[PET-OMat-S (machine-learned potential)] Mg₃La₃AuIn₂ in P6̄2m, no. 189: unit cell volume = 249.3 Å³, number of formula units Z = 1
[DFT (PBEsol)] Ba₂SbVO₆ in Fm3̄m, no. 225: unit cell volume (Z = 4) = 528.5 Å³, volume per atom = 13.21 Å³